Computed values

orthorhombic TiReN3 (Cmcm) by r²SCAN → unit cell volume 198.6 Å³, number of atoms in the cell 20
orthorhombic Na2CuSb (Cmcm) by HSEsol → cell volume 385.9 Å³, number of atoms in the cell 16
orthorhombic NbAs (Pnma) by GGA-PBEsol → cell volume V (Z = 4) 139.4 Å³
cubic Sr3GeO5 (P-43m) by PET-OMat-S (machine-learned potential) → cell volume V 153.7 Å³, number of atoms in the cell 9
cubic ordered Na1.75Li0.25O (P-43m) by GGA-PBEsol → volume of the conventional unit cell (12 atoms) 161.7 Å³
monoclinic MgVI3Br (C2/m) by PET-OMat-S+D3(BJ) (machine-learned potential) → volume of the conventional unit cell (Z = 4) 736.0 Å³
diamond cubic Si (Fd-3m) by r²SCAN → volume of the unit cell 161.0 Å³, number of atoms in the cell 8
Sr3Al2N4 (Pnna) by r²SCAN → conventional cell volume (Z = 4) 564.1 Å³, volume per atom 15.67 Å³